We ran r2SCAN+D3(BJ)-ATM on Na$_{2}$YBiTe$_{4}$ [P2/m] and found that its unit cell volume is 254.1 Å³ and its number of atoms in the cell is 8. We ran DFT (r2SCAN) on Ca$_{5}$MgGa$_{4}$ [P4/mmm] and found that its unit cell volume (Z = 1) is 255.7 Å³ and its volume per atom is 25.57 Å³. We ran DFT (r2SCAN) on CaCuN [P4/mmm] and found that its unit cell volume (Z = 1) is 45.84 Å³. We ran DFT (r2SCAN) on Pd$_{2}$AuBi [Fm$\bar{3}$m] and found that its unit cell volume (16 atoms) is 291.5 Å³ and its volume per atom is 18.22 Å³. When LaCoSiH [P4/nmm] is calculated with DFT (r2SCAN), the unit cell volume is 126.5 Å³ and the number of atoms in the cell is 8. When YHg [Pm$\bar{3}$m] is calculated with DFT (LDA), the unit cell volume (2 atoms) is 47.61 Å³ and the volume per atom is 23.81 Å³. When ordered PbSe$_{0.8}$Te$_{0.2}$ [R$\bar{3}$m] is calculated with SevenNet-0 (machine-learned potential), the unit cell volume (hexagonal axes) is 934.4 Å³ and the number of atoms in the cell is 30. We ran PET-OMat-S (machine-learned potential) on Y2Ni12As7 [P-6] and found that its unit cell volume is 290.3 Å³, its number of formula units Z is 1 and its volume per atom is 13.82 Å³. We ran DFT-PBE on HfZr$_{3}$S$_{8}$ [I$\bar{4}$2m] and found that its unit cell volume is 501.8 Å³ and its number of formula units Z is 2. We ran r2SCAN+U on Fe$_{3}$O$_{4}$ (ferroferric oxide) [C2/c] and found that its unit cell volume is 300.2 Å³ and its number of atoms in the cell is 28. When MnFe$_{2}$PtNi$_{4}$ [P4/mmm] is calculated with MACE-MPA-0 (machine-learned potential), the unit cell volume (8 atoms) is 96.65 Å³. We ran r2SCAN+rVV10 on Sc3Se5 [Cmcm] and found that its unit cell volume (32 atoms) is 793.3 Å³. We ran DFT (LDA) on Zr5MoSi4 [P4/m] and found that its unit cell volume is 171.9 Å³ and its number of atoms in the cell is 10. We ran r2SCAN+rVV10 on SrBiSe$_{2}$F [P2$_{1}$/m] and found that its unit cell volume (Z = 2) is 249.6 Å³. We ran DFT-PBE on AuIn$_{4}$ [Ccce] and found that its unit cell volume is 518.1 Å³, its number of formula units Z is 4 and its volume per atom is 25.91 Å³. We ran DFT (r2SCAN) on La$_{3}$In [Pmmn] and found that its unit cell volume (8 atoms) is 262.8 Å³. We ran B3LYP on Mg$_{2}$BN$_{2}$I [C2/c] and found that its unit cell volume is 405.5 Å³ and its number of atoms in the cell is 24. When Lu2MnPd2 [Immm] is calculated with DFT (r2SCAN), the unit cell volume (Z = 2) is 200.5 Å³. We ran DFT-PBEsol on HfRhCuZn [F-43m] and found that its unit cell volume is 236.3 Å³, its number of atoms in the cell is 16 and its volume per atom is 14.77 Å³. We ran r2SCAN+D4 on Sb$_{8}$Te$_{3}$ [R$\bar{3}$m] and found that its unit cell volume (hexagonal axes) is 1049 Å³, its number of formula units Z is 3 and its volume per atom is 31.79 Å³. We ran r2SCAN+rVV10 on BaPbGa$_{2}$Al$_{2}$Se$_{8}$ [P422] and found that its unit cell volume is 381.4 Å³ and its number of atoms in the cell is 14. When Hg$_{6}$ZnCd$_{5}$Se$_{4}$Te$_{8}$ [Fmm2] is calculated with Stillinger-Weber (force field), the unit cell volume (Z = 4) is 2998 Å³ and the volume per atom is 31.23 Å³. We ran DFT (r2SCAN) on GaAl$_{4}$N$_{5}$ [I4/m] and found that its unit cell volume is 169.2 Å³ and its number of formula units Z is 2. When C3H9O3NS [P212121] is calculated with r2SCAN+D4, the unit cell volume (68 atoms) is 567.8 Å³ and the volume per atom is 8.350 Å³. When TiTa$_{2}$Si$_{6}$ [C222] is calculated with DFT-PBEsol, the unit cell volume (Z = 2) is 254.7 Å³. When CaYAsSe [R3m] is calculated with r2SCAN+rVV10, the unit cell volume (hexagonal axes) is 304.4 Å³ and the number of atoms in the cell is 12. When Fe$_{7}$GaAl$_{4}$ [P$\bar{3}$m1] is calculated with PET-OMat-S (machine-learned potential), the unit cell volume is 147.5 Å³ and the number of atoms in the cell is 12. We ran DFT (LDA) on SnSi$_{11}$ [C2] and found that its unit cell volume (24 atoms) is 493.6 Å³ and its volume per atom is 20.57 Å³. When InHAt$_{2}$ [P6$_{3}$/mmc] is calculated with rVV10, the unit cell volume (Z = 2) is 232.7 Å³ and the volume per atom is 29.09 Å³. When CsClF2 [R-3m] is calculated with PET-MAD-S 1.6 (machine-learned potential), the unit cell volume (hexagonal axes) is 354.5 Å³ and the number of atoms in the cell is 12. When γ′-tetrairon nitride [Pm$\bar{3}$m] is calculated with BLYP, the unit cell volume is 57.03 Å³, the number of formula units Z is 1 and the volume per atom is 11.41 Å³. We ran r2SCAN+rVV10 on GdSbBr6 [C2] and found that its unit cell volume is 551.2 Å³, its number of formula units Z is 2 and its volume per atom is 34.45 Å³.